Cl₆NpSn (R-3) by HSE06 -> calculated band gap 2.34 eV
F₈IK₃ (I4/mmm) by r2SCAN -> hole mass (in the ab plane) 7.2 m_e, hole mass (along c) 46 m_e